Calculated properties

Q: What does r2SCAN meta-GGA give for AgPtSr (P2<sub>1</sub>/c)?
A: The Fermi-level DOS projected onto Sr 4d orbitals (per eV per Sr atom) is 0.24, the Fermi-level DOS projected onto Pt 5d orbitals (per eV per Pt atom) is 0.19 and the Fermi-level DOS projected onto Ag 4d orbitals (per eV per Ag atom) is 0.029.